We ran r²SCAN on thallium strontium tin oxide (Tl₂SrSnO₆) [R3, rhombohedral] and found that its E_form is -1.6 eV per atom.
We ran SevenNet-l3i5 (machine-learned potential) on intermetallic Au₂NiIn [I4/mmm, tetragonal] and found that its E_form is -0.1 eV per atom.
We ran r²SCAN+U on Fe₂(SeO₃)₃·H₂O [P2₁/c, monoclinic] and found that its E_form is -1.2 eV per atom.
When PdGeO₄ [C2/m, monoclinic] is calculated with r²SCAN+rVV10, the E_form is -1.1 eV per atom.
We ran r²SCAN+rVV10 on Sb₂SeS₂ [R3̄m, rhombohedral] and found that its E_form is -0.2 eV per atom.
When YNi4Sb2 [P42/mnm] is calculated with r²SCAN, the E_form is -0.4 eV per atom.
When Ni₇Sn₂SiP₂ [I4/mmm, tetragonal] is calculated with r²SCAN, the E_form is -0.3 eV per atom.
We ran r²SCAN on hafnium rhodium boride (Hf₇Rh₂B₁₀) [Cmmm, orthorhombic] and found that its E_form is -1.0 eV per atom.
When Ca₂As₂O₇ [P2₁, monoclinic] is calculated with r²SCAN, the E_form is -2.3 eV per atom.
When strontium magnesium vanadium oxide (SrMg₁₄VO₁₆) [Pmmm, orthorhombic] is calculated with r²SCAN+U, the E_form is -2.9 eV per atom.
We ran r²SCAN on Ba₈Ta₁₄WTcO₄₈ [C2, monoclinic] and found that its E_form is -3.2 eV per atom.
When Zr₃Nb₃N₄O₆ [Amm2, orthorhombic] is calculated with HSE (remark: doubtful: it includes the strain energy of another functional's geometry), the E_form is -2.3 eV per atom.
We ran r²SCAN on titanium manganese antimonide (Ti₆MnSb₂) [P6̄2m, hexagonal] and found that its E_form is -0.4 eV per atom.
We ran PET-OMat-S (machine-learned potential) on Cu₂Ge₂SSe₃ [Cmmm, orthorhombic] and found that its E_form is -0.1 eV per atom.
When Ag2Ga7 [P-31m] is calculated with r²SCAN, the E_form is 0.1 eV per atom.
When RbDyGe₂I₈ [P1̄, triclinic] is calculated with r²SCAN+rVV10, the E_form is -0.9 eV per atom.